- rhombohedral AlNaCs2H6 (R-3m, No. 166): r2SCAN Bader volume averaged over Cs sites 35.3 Å3, Bader volume averaged over Na sites 9.6 Å3, Bader volume averaged over Al sites 4.8 Å3, Bader volume averaged over H sites 12.9 Å3
- tetragonal NiEu2H6 (I4/mmm, No. 139): r2SCAN formation energy per atom -0.58 eV atom⁻¹
- LaAu2Al2 (P4/nmm): r2SCAN (remark: metallic, and in good metals electrons carry most of the heat) K/G 2.46, longitudinal wave speed cL 4.13 km/s, sound velocity vT (shear mode) 2.12 km/s, average sound speed v_avg 2.37 km/s, Debye temperature θD 257 K, minimum phonon thermal conductivity 0.62 W/m·K
- Na2GaAlSe4 (I-4): r2SCAN+rVV10 calculated smallest direct band-gap energy Eg,dir 2.81 eV